First-principles data

HSE gives Rb2PaIr3O12 [R-3m] a maximum absolute site-projected moment within Ir spheres of 1.04 Bohr magnetons and a maximum absolute site-projected moment within O spheres of 0.13 Bohr magnetons.
HSE predicts that LiUO3 [R3c] has a maximum absolute site-projected moment within U spheres of 0.90 Bohr magnetons.
HSE predicts that BaV2MoO8 [C2/m] has a maximum absolute site-projected moment within Mo spheres of 0.99 Bohr magnetons.
HSE gives RbBaCu2F8 [I-4] a maximum absolute site-projected moment within Cu spheres of 0.80 Bohr magnetons.
HSE gives Cs2Ni3InF12 [R-3m] a maximum absolute site-projected moment within Ni spheres of 1.53 Bohr magnetons.
HSE gives Mn3Cr(PO4)4 [Pm] a maximum absolute site-projected moment within Mn spheres of 3.29 Bohr magnetons and a maximum absolute site-projected moment within Cr spheres of 2.41 Bohr magnetons.
HSE gives CoAl4B2O10 [P21/c] a maximum absolute site-projected moment within Co spheres of 2.58 Bohr magnetons.
HSE gives KCu4(AsO4)3 [C2/c] a maximum absolute site-projected moment within Cu spheres of 0.79 Bohr magnetons.
HSE gives Tm-124 (Ba2TmCu4O8) (remark: 4f moments left out) a maximum absolute site-projected moment within Cu spheres of 0.68 Bohr magnetons.
HSE predicts that TiCl3 [P31] has a maximum absolute site-projected moment within Ti spheres of 0.81 Bohr magnetons.
HSE gives Ni5PdS8 [F-43m] a maximum absolute site-projected moment within Ni spheres of 1.31 Bohr magnetons, a maximum absolute site-projected moment within Pd spheres of 0.55 Bohr magnetons and a maximum absolute site-projected moment within S spheres of 0.17 Bohr magnetons.
HSE predicts that Ba2MnPoO6 [Fm-3m] has a maximum absolute site-projected moment within Mn spheres of 2.82 Bohr magnetons.
HSE gives LiCaUF8 [I-4] a maximum absolute site-projected moment within U spheres of 0.87 Bohr magnetons.
HSE predicts that InCrF3 [C2/m] has a maximum absolute site-projected moment within Cr spheres of 3.19 Bohr magnetons.
HSE gives Sr6YFe(BO3)6 [R-3] a maximum absolute site-projected moment within Fe spheres of 4.09 Bohr magnetons.
HSE gives Ag2(HF)2(HF2)F2 [C2/c] a maximum absolute site-projected moment within Ag spheres of 0.34 Bohr magnetons.